DFT results

crystal, space group, case, theory, result
pyrochlore Lu2Ti2O7, -, Lu 4d5/2 level, HSE06, core-level-to-VBM binding energy difference 188.37 eV
güggenite (Cu2MgO3), -, "Mg 2p level, reference: magnesium, in space group 194", r2SCAN, core-level-to-VBM binding energy difference 48.52 eV; ΔBE -0.98 eV; ΔBE (initial-state contribution) -2.77 eV; final-state contribution to the core-level shift 1.79 eV
Zr3SnO8, P-43m, "Zr 3d level, reference: zirconium, in space group 194", r2SCAN, core-level-to-VBM binding energy difference 179.66 eV; ΔBE 0.86 eV; ΔBE (initial-state contribution) -1.17 eV; final-state contribution to the core-level shift 2.03 eV
Ba4ZrTi3O12, I4mm, Ba 3d5/2 core level, HSE06, core-level-to-VBM binding energy difference 772.76 eV
ordered GeTe0.5Se0.5, R-3m, "Se 3d level, reference: 2H-NbSe2, in space group 194", r2SCAN, core-level-to-VBM binding energy difference 54.10 eV; ΔBE 1.00 eV; ΔBE (initial-state contribution) 1.09 eV; final-state contribution to the core-level shift -0.08 eV
Sb2TeSe2, R3m, Te 3d5/2 level, HSE06, core-level-to-VBM binding energy difference 569.42 eV
Gd2Mo2O7, I4_1/a, Mo 3d5/2 level, r²SCAN+U, core-level-to-VBM binding energy difference 229.06 eV
wolframite-type GaTaO4, P2/c, Ta 4f7/2 core level, HSE06, core-level-to-VBM binding energy difference 22.63 eV
AgInS2, R-3m, In 3d5/2 core level, HSE06, core-level-to-VBM binding energy difference 441.20 eV
ThNiSn, F-43m, Ni 2p3/2 core level, HSE06, core-level-to-VBM binding energy difference 850.15 eV
β-ZnP2, P21/c, Zn 2p3/2 core level, HSE06, core-level-to-VBM binding energy difference 1018.74 eV
La2ZnO4, C2/m, "O 1s level, reference: IrO2, in space group 136", r2SCAN, core-level-to-VBM binding energy difference 527.63 eV; ΔBE -2.37 eV; ΔBE (initial-state contribution) -3.72 eV; final-state contribution to the core-level shift 1.35 eV